DFT results

We ran DFT-PBEsol on the (101) face of BaZnSe2 [P42/m] (t_film = 12.8 Å) and found that its calculated lowest direct bandgap is 2.116 eV.
We ran DFT-r2SCAN on Ga6AsP5 [C222] and found that its calculated lowest direct bandgap is 1.806 eV.
When Rb3Na6SbAs2O12 [I222] is calculated with DFT-HSE06, the calculated lowest direct bandgap is 4.851 eV.
When Mg2ZnCdPt2O8 [Imm2] (uniaxial strain ε = +1% along [010]) is calculated with DFT-HSE06, the calculated lowest direct bandgap is 2.719 eV.